Simulation summary

At the r²SCAN+rVV10 level, Rb2O (space group R-3m) shows an exfoliation energy (E_exf) of 10.8 meV Å⁻².